tetragonal AgCd2AlTe4 in I-42m, #121, hole transport by r2SCAN + spin-orbit coupling => Seebeck coefficient α for a doping density of 1e+18/cm³ at 600 K 585 μV K⁻¹, Seebeck coefficient α for a doping density of 1e+19/cm³ at 600 K 389 μV K⁻¹, Seebeck coefficient α for a doping density of 1e+20/cm³ at 600 K 206 μV K⁻¹, Seebeck coefficient α for a doping density of 1e+21/cm³ at 600 K 74 μV K⁻¹
orthorhombic CaSeO4 (calcium selenate) in Cmce, #64, hole transport by HSE06 + spin-orbit coupling => Seebeck coefficient α for a doping density of 1e+18/cm³ at 600 K 793 μV K⁻¹, Seebeck coefficient α for a doping density of 1e+19/cm³ at 600 K 594 μV K⁻¹, Seebeck coefficient α for a doping density of 1e+20/cm³ at 600 K 397 μV K⁻¹, Seebeck coefficient α for a doping density of 1e+21/cm³ at 600 K 205 μV K⁻¹
orthorhombic K2CuVSe4 in Fddd, #70, hole transport by HSE06 + spin-orbit coupling => Seebeck coefficient α for a doping density of 1e+18/cm³ at 600 K 703 μV K⁻¹, Seebeck coefficient α for a doping density of 1e+19/cm³ at 600 K 505 μV K⁻¹, Seebeck coefficient α for a doping density of 1e+20/cm³ at 600 K 308 μV K⁻¹, Seebeck coefficient α for a doping density of 1e+21/cm³ at 600 K 132 μV K⁻¹
RbAuI3 in C2/m, holes by HSE06 + spin-orbit coupling => Seebeck coefficient α for a doping density of 1e+18/cm³ at 600 K 603 μV K⁻¹, Seebeck coefficient α for a doping density of 1e+19/cm³ at 600 K 411 μV K⁻¹, Seebeck coefficient α for a doping density of 1e+20/cm³ at 600 K 222 μV K⁻¹, Seebeck coefficient α for a doping density of 1e+21/cm³ at 600 K 65 μV K⁻¹